crystal; symmetry; case; theory; electronic heat capacity coefficient γ [mJ/(mol K²)]
Hf-Pt-Ni-Zn compound HfPtNiZn; F-43m; -; PBEsol+DMFT; 6.200
La2FeGaC; P4/mmm; -; PBEsol+DMFT; 15.040
Au-Ag-Ni-In compound Au2AgNiIn2; C2; +1% biaxial strain in the (010) plane; PBEsol+DMFT; 8.592
Ti-Sn compound Ti3Sn; -; thin (110)-oriented layer, about 10 Å thick, with Pb for the outermost Sn; PBEsol+DMFT; 24.392